Within GFN1-xTB (tight binding), Ag4Cl2IBr (space group Aem2) is found to have a unit cell volume of 981.2 Å³ and a number of atoms in the cell of 32.

Within r2SCAN+rVV10, Li₂PaRb₂Se₄ (space group C2/m) is found to have a unit cell volume of 496.6 Å³ and a number of formula units Z of 2.

Ge₉Si (space group I4̄) was studied in AM05, where its unit cell volume equals 457.1 Å³ and its number of formula units Z equals 2.

Ti2Au2Al3Ga (space group Fmmm) was studied in r2SCAN meta-GGA, where its unit cell volume equals 503.5 Å³ and its number of formula units Z equals 4.

FO₃V₂ (space group Imma) was studied in r2SCAN+U, where its unit cell volume equals 252.0 Å³ and its number of formula units Z equals 4.

InN₈ScY₆ (space group P2/m) was studied in PET-OMAD-S (machine-learned potential), where its unit cell volume equals 218.6 Å³ and its number of formula units Z equals 1.

Within r2SCAN meta-GGA, AlB2-type B₂U is found to have a unit cell volume (3 atoms) of 33.42 Å³.

Within PBEsol+D3(BJ), GaAlP2 (space group P-4m2) is found to have a unit cell volume of 80.36 Å³ and a number of formula units Z of 1.

Al2BiSbO8 (space group Cmmm) was studied in HSE06 hybrid DFT, where its unit cell volume equals 253.7 Å³ and its number of formula units Z equals 2.

Within r2SCAN meta-GGA, Pd₂Si₃Y₃ (space group Cmcm) is found to have a unit cell volume (32 atoms) of 628.5 Å³ and a volume per atom of 19.64 Å³.

AsBe₂Ge₂P₃ (space group Pc) was studied in r2SCAN meta-GGA, where its unit cell volume equals 288.3 Å³ and its number of atoms in the cell equals 16.

Within r2SCAN meta-GGA, NiSbTi (space group F4̄3m) is found to have a unit cell volume (Z = 4) of 207.1 Å³ and a volume per atom of 17.26 Å³.

As₃Ga₂P₂Sb₃ (space group Cm) was studied in r2SCAN meta-GGA (remark: doubtful: it relaxed to a cell whose proportions differ from the given one's by over 8%), where its unit cell volume equals 568.3 Å³ and its number of formula units Z equals 2.

Within GAM, Cu₂HgS₃SeSi (space group Cm) is found to have a unit cell volume of 346.3 Å³, a number of atoms in the cell of 16 and a volume per atom of 21.64 Å³.

Within r2SCAN meta-GGA, Bi₂CsKO₄ (space group C2) is found to have a unit cell volume of 357.8 Å³ and a number of formula units Z of 2.

Within r2SCAN meta-GGA, Rb2In3 (space group I4/mmm) is found to have a unit cell volume (20 atoms) of 763.9 Å³ and a volume per atom of 38.19 Å³.

Within r2SCAN meta-GGA, Hf7SiO16 (space group P-4m2) is found to have a unit cell volume (24 atoms) of 258.5 Å³ and a volume per atom of 10.77 Å³.

Y6InSnC2 (space group Fm-3m) was studied in r2SCAN meta-GGA, where its unit cell volume (40 atoms) equals 941.9 Å³.

Al₂AsGa₂P₃ (space group Pm) was studied in GGA-PBEsol, where its unit cell volume equals 334.1 Å³, its number of formula units Z equals 2 and its volume per atom equals 20.88 Å³.

Within GFN1-xTB (tight binding), Pb₄Se₃SnTe₂ (space group I4mm) is found to have a unit cell volume (Z = 2) of 538.6 Å³.

Within GGA-PBEsol, L12 Rh₃Ta is found to have a unit cell volume (4 atoms) of 56.89 Å³.

PtCd (space group P4/mmm) was studied in DFT-LDA, where its unit cell volume equals 32.25 Å³, its number of formula units Z equals 1 and its volume per atom equals 16.12 Å³.

Within r2SCAN+rVV10, In₂MnSbSe₆ (space group C2/c) is found to have a unit cell volume of 1066 Å³, a number of atoms in the cell of 40 and a volume per atom of 26.64 Å³.

PtS₈Sn₂Ti (space group Cm) was studied in rev-vdW-DF2, where its unit cell volume (24 atoms) equals 500.2 Å³.

In₂Zn (space group I4/mcm) was studied in AM05, where its unit cell volume equals 258.9 Å³ and its number of atoms in the cell equals 12.

Within r2SCAN+SOC, LuCuC (space group P42/mmc) is found to have a unit cell volume (Z = 2) of 88.37 Å³.

Within GGA-PBEsol, double perovskite FeMoO₆Pb₂ is found to have a unit cell volume (Z = 4) of 496.1 Å³ and a volume per atom of 12.40 Å³.

Within revPBE, B1 InN is found to have a unit cell volume of 105.4 Å³, a number of atoms in the cell of 8 and a volume per atom of 13.18 Å³.

Within r2SCAN meta-GGA, Al₂As₅Ga₄Sb (space group P3m1) is found to have a unit cell volume (12 atoms) of 286.2 Å³.

AlLi₅O₄ (space group P222₁) was studied in r2SCAN meta-GGA, where its unit cell volume (Z = 2) equals 177.8 Å³ and its volume per atom equals 8.890 Å³.

Within HISS, HfPt (space group P4/nmm) is found to have a unit cell volume (4 atoms) of 75.65 Å³ and a volume per atom of 18.91 Å³.

Pb₈SeTe₇ (space group Fmm2) was studied in GFN1-xTB (tight binding), where its unit cell volume equals 1893 Å³, its number of atoms in the cell equals 64 and its volume per atom equals 29.58 Å³.